Calculated properties

crystal; space group; method; result
monoclinic RhGeS; P2₁/c, #14; PBEsol; "volume of the conventional unit cell 193.4 Å³; number of formula units Z 4; volume per atom 16.12 Å³"
cubic PbSi; F4̄3m, #216; PBE; "cell volume V 248.3 Å³; number of formula units Z 4"
tetragonal HgAg₂SiS₄; I4̄2m, #121; r2SCAN; conventional cell volume (16 atoms) 358.6 Å³
LiMnF4; P21/c; r2SCAN; "unit-cell volume (12 atoms) 130.3 Å³; volume per atom 10.86 Å³"
orthorhombic ordered FeGe₀.₂Si₀.₈; P2₁2₁2₁, #19; r2SCAN; "volume of the conventional unit cell 450.8 Å³; number of atoms in the cell 40"
AgCdInSe3; Cm; r²SCAN+rVV10; "conventional cell volume (Z = 2) 334.8 Å³; volume per atom 27.90 Å³"
OsGa2Al; P42/mnm; PBE; "volume of the conventional unit cell (16 atoms) 291.2 Å³; volume per atom 18.20 Å³"
tetragonal CaBGeN; P4/nmm, #129; PET-OMAD-S (machine-learned potential); "volume of the conventional unit cell 110.1 Å³; number of formula units Z 2"